Task: estimate the PET-OMat-S (machine-learned potential) result for Ga4Al2N3As3 (P-4m2).
Answer: unit cell volume (Z = 1) 200.9 Å³

Q: What does r2SCAN give for RbNaCoMnSe₃ (#11)?
A: The unit cell volume is 400.1 Å³ and the number of atoms in the cell is 14.

Q: What does r2SCAN give for Mg2BeO3 (C2/c)?
A: The unit cell volume is 235.2 Å³ and the number of formula units Z is 4.

Task: estimate the MACE-MPA-0+D3(BJ) (machine-learned potential) result for post-perovskite magnesium metagermanate (#63).
Answer: unit cell volume 184.0 Å³ and number of atoms in the cell 20

Task: estimate the MACE-MPA-0 (machine-learned potential) result for EuS₂ (#14).
Answer: unit cell volume (12 atoms) 273.9 Å³

Q: What does r2SCAN give for Sr3Ga3N5 (P-1)?
A: The unit cell volume is 338.4 Å³, the number of atoms in the cell is 22 and the volume per atom is 15.38 Å³.

Task: estimate the PBE result for LiThCu₄ (#216).
Answer: unit cell volume (24 atoms) 383.5 Å³

Q: What does r2SCAN+U give for Ba₂NiPdO₆ (#164)?
A: The unit cell volume is 140.8 Å³ and the number of atoms in the cell is 10.

Q: What does non-SCC DFTB (tight binding) give for silicon dioxide (#46)?
A: The unit cell volume is 402.5 Å³ and the number of formula units Z is 8.

Q: What does PBEsol give for otavite (cadmium carbonate)?
A: The unit cell volume (hexagonal axes) is 344.8 Å³ and the number of atoms in the cell is 30.

Task: estimate the vdW-DF-cx result for Mg2Bi2S4BrCl (Cm).
Answer: unit cell volume 456.4 Å³, number of formula units Z 2 and volume per atom 22.82 Å³

Q: What does r2SCAN give for Ca₂FeO₄ (#64)?
A: The unit cell volume is 327.9 Å³ and the number of atoms in the cell is 28.

Q: What does r2SCAN give for KTaWSi₄N₈ (#25)?
A: The unit cell volume is 354.9 Å³, the number of atoms in the cell is 30 and the volume per atom is 11.83 Å³.

Q: What does r2SCAN give for AgCu₂PSe₄ (#121)?
A: The unit cell volume is 348.0 Å³ and the number of formula units Z is 2.

Task: estimate the r2SCAN+rVV10 result for YHgBi (#129).
Answer: unit cell volume (6 atoms) 169.0 Å³ and volume per atom 28.16 Å³

Task: estimate the MS-PBEl result for Pd₃Ag (#25).
Answer: unit cell volume (Z = 1) 61.33 Å³